First-principles data

We ran PBEsol on SmMnCoSi2 in I-4m2 (remark: 4f moments left out) and found that its net moment is 0.00 μB/formula unit.
We ran r²SCANh on Mg8MoSn7Sb15Te in P1, no. 1 and found that its net moment is 0.00 μB/formula unit.
When Li4SiO4 in P42/nmc, no. 137 is calculated with HSE06, the net moment is 0.00 μB/formula unit.
When infinite-layer CaFeO2 in P4/mmm, no. 123 is calculated with r2SCAN (remark: other calculations of this phase find no net moment), the net moment is 3.61 μB/formula unit.
We ran HSE06+D3 on TaS2Br2 in P-1, no. 2 and found that its net moment is 0.00 μB/formula unit.
We ran r2SCAN on Cs2AmF8 in I4/mmm, no. 139 and found that its net moment is 3.00 μB/formula unit.
We ran r2SCAN on NbOF in P4/mmm, no. 123 (remark: the magnetic order is undecided) and found that its net moment is 0.49 μB/formula unit.
We ran r2SCAN on CaSi2O5 in Pbam, no. 55 and found that its net moment is 0.00 μB/formula unit.
When CuHfVO5 in Cmc21 is calculated with r2SCAN, the net moment is 0.00 μB/formula unit.
When Y27SnN26 in Fm-3m, no. 225 is calculated with r²SCANh (remark: the magnetic order is undecided), the net moment is 1.26 μB/formula unit.
When KCN in C2/m, no. 12 is calculated with r2SCAN, the net moment is 0.00 μB/formula unit.
When Hg3Cd8CrTe12 in P1, no. 1 is calculated with r²SCAN+rVV10 (remark: the magnetic order is undecided), the net moment is 4.00 μB/formula unit.